First-principles data

Crystal & Space group & Theory & Cell volume V [Å³] & Number of formula units Z & Volume per atom [Å³] \\
\hline
tetragonal Pd$_5$GaP & P4/mmm & HSEsol & 99.95 & 1 & 14.28 \\